Simulation summary

crystal & symmetry & functional & result \\
\hline
CoRaO$_{3}$ & #194 & r²SCAN+U & ⟨V$_{Bader}$⟩(Ra) 25.7 Å3; ⟨V$_{Bader}$⟩(Co) 6.6 Å3; ⟨V$_{Bader}$⟩(O) 12.6 Å3 \\
Rb$_{2}$CmNb$_{2}$O$_{7}$ & #63 & r²SCAN & ⟨V$_{Bader}$⟩(Rb) 24.3 Å3; mean Bader volume per curium atom 16.8 Å3; ⟨V$_{Bader}$⟩(Nb) 9.6 Å3; ⟨V$_{Bader}$⟩(O) 13.6 Å3 \\
Pt$_{3}$ScCa$_{2}$Ge$_{4}$ & #115 & r²SCAN & ⟨V$_{Bader}$⟩(Ca) 13.9 Å3; ⟨V$_{Bader}$⟩(Sc) 11.3 Å3; ⟨V$_{Bader}$⟩(Pt) 26.2 Å3; ⟨V$_{Bader}$⟩(Ge) 19.5 Å3 \\
Rh$_{5}$Zr$_{2}$Si & #55 & r²SCAN & ⟨V$_{Bader}$⟩(Zr) 11.7 Å3; ⟨V$_{Bader}$⟩(Rh) 16.9 Å3; ⟨V$_{Bader}$⟩(Si) 12.1 Å3 \\
Ta2Nb5Ni6 & R-3m & r²SCAN & ⟨V$_{Bader}$⟩(Ta) 15.9 Å3; ⟨V$_{Bader}$⟩(Nb) 14.9 Å3; ⟨V$_{Bader}$⟩(Ni) 13.2 Å3 \\
GaZnCuNi & #216 & r²SCAN & ⟨V$_{Bader}$⟩(Ni) 12.6 Å3; ⟨V$_{Bader}$⟩(Cu) 12.0 Å3; ⟨V$_{Bader}$⟩(Zn) 11.5 Å3; ⟨V$_{Bader}$⟩(Ga) 12.7 Å3 \\
Li2Ti2(PO4)3 & Pbcn & r²SCAN+U & ⟨V$_{Bader}$⟩(Li) 3.2 Å3; ⟨V$_{Bader}$⟩(Ti) 7.4 Å3; ⟨V$_{Bader}$⟩(P) 2.8 Å3; ⟨V$_{Bader}$⟩(O) 16.2 Å3 \\
Au$_{4}$Ca$_{5}$Ge & #123 & r²SCAN & ⟨V$_{Bader}$⟩(Ca) 13.8 Å3; ⟨V$_{Bader}$⟩(Au) 33.1 Å3; ⟨V$_{Bader}$⟩(Ge) 33.7 Å3 \\